crystal & space group & case & method & remark & result \\
\hline
MoCoSi & P4/nmm, no. 129 & - & GGA-PBEsol & - & volume 12 Å3/atom \\
VZn15 & P-6m2 & - & r²SCAN & - & 3d-projected electron count per V site in the occupied bands 4.4; occupied V 3d band centre relative to E$_F$ -1.41 eV; 3d-projected electron count per Zn site in the occupied bands 10; occupied Zn 3d band centre relative to E$_F$ -8.00 eV \\
BaPbSSe & R3m, no. 160 & - & GGA-PBEsol & - & minimum optical phonon frequency ω$_{min}$ at the Γ point (imaginary modes negative) 47.23 1/cm; mean clamped-ion dielectric constant 8.228; orientation-averaged phonon thermal conductivity at 300 K 1.130 W m⁻¹ K⁻¹; in-plane (⊥ c) lattice thermal conductivity at 300 K 1.146 W m⁻¹ K⁻¹; κ$_{ph}$ ∥ c at 300 K 1.097 W m⁻¹ K⁻¹; average κ$_L$ at 300 K (isotopically pure) 1.132 W m⁻¹ K⁻¹ \\
TlSe-type In$_{0.5}$Ga$_{0.5}$Se & - & - & HSE06 with spin–orbit coupling & - & intrinsic Seebeck coefficient at 300 K 30 uV/K; intrinsic Seebeck coefficient at 600 K 19 uV/K; intrinsic Seebeck coefficient at 900 K 4 uV/K \\
C$_6$H$_{18}$Cl$_2$N$_2$O$_2$Zn & P2$_1$, no. 4 & - & r²SCAN with spin–orbit coupling & - & r²SCAN bandgap including SOC 5.39 eV \\
WSi & P4/nmm & +2% uniaxial strain along [100] & r²SCAN & - & minimum optical phonon frequency ω$_{min}$ at the Γ point (imaginary modes negative) 170.2 1/cm \\
GeSi$_2$ & C2/m, no. 12 & - & PET-OMat-S (machine-learned potential) & - & volume 21 Å3/atom \\
PuBrCl & P3m1, no. 156 & - & r²SCAN+rVV10 & - & product of resistivity and electron mean free path along the least favourable axis 802 ×10⁻¹⁶ Ω m²; degree of transport spin polarisation 100 % \\
ordered FeGe$_{0.2}$Si$_{0.8}$ & P2$_1$2$_1$2$_1$, no. 19 & double counting: fixed, bands: pbesol, kelvin: 600 & PBEsol+DMFT at 600 K with a fixed double counting & - & magnetic-ion character at the poorer band edge in DMFT, set to 0 if gapless or if a wide band determines the gap 0.00 % \\
scheelite-type BaMoO$_4$ & I4$_1$/a, no. 88 & point defect Ta$_\text{Mo}$, in the growth regime where the defect forms most readily & r²SCAN with HSE06 band edges & further charges may be stable & E$_{form}$ (E$_F$ at midgap) 1.25 eV \\
LiMn$_2$F$_7$ & C2/c, no. 15 & - & r²SCAN+U shifted to the HSE06 gap & - & refractive index in the long-wavelength limit 1.62; high-frequency dielectric constant 2.64; 589 nm refractive index 1.67; long-wavelength refractive-index anisotropy 0.119; Δn(589 nm) 0.137; Abbe's number 16 \\
CsGeTaS5 & P-1 & electrons & r²SCAN with spin–orbit coupling & The undoped crystal's own electrons and holes change the coefficient by 10 μV/K or more up to 10¹⁸ per cm³ at 900 K, and the second set's often at heavier doping and lower temperature too. Those values hang on the gap, and on giving electrons and holes the same relaxation time. r2SCAN usually makes a gap too narrow. HSE06 gives these bands a gap of 1.70 eV & Seebeck coefficient at 900 K and a carrier concentration of 1e+18 cm⁻³ -627 uV/K; Seebeck coefficient at 900 K and a carrier concentration of 1e+19 cm⁻³ -442 uV/K; Seebeck coefficient at 900 K and a carrier concentration of 1e+20 cm⁻³ -245 uV/K; Seebeck coefficient at 900 K and a carrier concentration of 1e+21 cm⁻³ -54 uV/K \\
antiferroelectric PbZrO$_3$ & - & point defect Nb$_\text{Zr}$ & HSE & - & FWHM at 300 K of the luminescence from hole capture by a centre of charge 0 0.68 eV \\
Fe5B3 & I4/mcm & - & r²SCAN & - & shear modulus 150 GPa; tensile modulus 369 GPa \\
Ag$_3$CuF$_6$ & P2$_1$/c, no. 14 & - & r²SCAN+U & - & average atomic basin volume of silver from Bader analysis 17.0 Å³; average atomic basin volume of copper from Bader analysis 8.6 Å³; average atomic basin volume of fluorine from Bader analysis 12.4 Å³ \\
Ti4AuSi4 & C2/m & - & r²SCAN & - & product of resistivity and electron mean free path along the least favourable axis 25.7 ×10⁻¹⁶ Ω m² \\